DFT results

Within r²SCAN, tetragonal La2YMgCo (P4/mmm) is found to have a volume of the conventional unit cell (Z = 1) of 150.8 Å³.

Within r²SCAN, orthorhombic Mn3Fe2NiAl6 (Cmmm) (remark: doubtful) is found to have a volume of the conventional unit cell (Z = 2) of 300.6 Å³.

zinc-blende CdS (F-43m) was studied in SevenNet-l3i5 (machine-learned potential), where its volume of the conventional unit cell (Z = 4) equals 209.6 Å³.

Within GGA-PBE, rhombohedral Ag2Te (R3) is found to have a volume of the conventional unit cell (hexagonal axes, Z = 15) of 2268 Å³.